DFT results

Calculations on Ba2GeS4 (Pnma, No. 62) with G0W0@r²SCAN yield a theoretical excess of the least direct gap over the band gap by G0W0, before the exciton of 0.00 eV.